DFT results

| Crystal | Space group | Case | Theory | Remark | Calculated largest spacing between adjacent energy levels near the Fermi level [eV] | Calculated energy separation between the highest filled and lowest empty states [eV] | net magnetic moment of the simulation cell (spin only) [μB] | Largest single-site spin moment (m_max) [μB] |
|---|---|---|---|---|---|---|---|---|
| tetragonal Ca4Sb2S | I-42d | Te_Sb, substitution level 1/8 | sX-LDA | - | 0.705 | 0.134 | 1 | 0.046 |
| LaMnF5 | C2/c | neutral F vacancy (next to 1 Mn), 28-atom cell | HSE06 hybrid DFT | not the ground state | 2.222 | 1.699 | 19 | 4.429 |